First-principles data

Calculations on ordered RhBiSe0.75S0.25 (space group R3, rhombohedral) (+1.6% uniaxial strain parallel to [11-20]) with PET-OMAD-S (machine-learned potential) yield a lowest optical phonon at the zone centre (negative if imaginary) of 69.00 cm⁻¹.
Calculations on Zr3CrSe8 (space group P-3m1, trigonal) with PBEsol+DMFT yield a largest lasting moment of a d shell in the paramagnet of 3.116 μB and a largest instantaneous moment of a d shell of 3.363 μB.
With r2SCAN + SOC, we obtain for valence-band holes in indium monosulfide (space group Pnnm, orthorhombic) a Seebeck coefficient at 300 K (doping 1e+18 per cm³) of 497 μV/K, a Seebeck coefficient at 300 K (doping 1e+19 per cm³) of 302 μV/K, a Seebeck coefficient at 300 K (doping 1e+20 per cm³) of 128 μV/K and a Seebeck coefficient at 300 K (doping 1e+21 per cm³) of 35 μV/K.
Calculations on Y2MgMnO6 (space group P21/c, monoclinic) with r2SCAN+U yield a highest phonon frequency of 695 cm-1, a highest longitudinal phonon frequency at gamma of 688 cm-1, a mean phonon frequency of 373 cm-1, a Debye temperature of the mean phonon frequency of 716 K, a widest phonon gap of 0 cm-1 and a zero point energy of 69.4 meV/atom.
With PBEsol+U, we obtain for MnRhSnO6 (space group P42nm) (remark: without LO-TO splitting) a highest zone-center phonon frequency of 748 cm-1.
Calculations on Rh4Pb5 (space group Fmmm) with r2SCAN yield a colour CIELAB (L*) of 80, a colour CIELAB (a*) of 2, a colour CIELAB (b*) of 5 and a colour CIELAB (C*) of 5.
Calculations on NaBrF6 (space group R-3, rhombohedral) with r2SCAN yield an energy above hull of 0.0 meV/atom, a cohesive energy of 2.46 eV/atom and a density of 3.11 g/cm³.
With r2SCAN, we obtain for ordered PuAs0.75P0.25 (space group Pm-3m, cubic) (remark: doubtful: the cells may be in different spin or electronic states, so their differences needn't come from the stated change) a net magnetic moment of 2.50 μB/atom.